Simulation summary

- Ag₅Pt (P4/mmm): GGA-PBEsol ρλ along the c-axis 12.26 10⁻¹⁶ Ω m²
- SnRhTi (P6₃/mmc), lattice fixed to that of TiRhGe: r²SCAN ρλ along the c-axis 4.380 10⁻¹⁶ Ω m²